DFT results

Q: What does PBEsol give for a NiCu5Al6(010) slab [Cmmm, No. 65] (thickness t = 12.3 Å)?
A: The density of states within about 0.2 eV of the Fermi level is 0.250 states/eV per atom.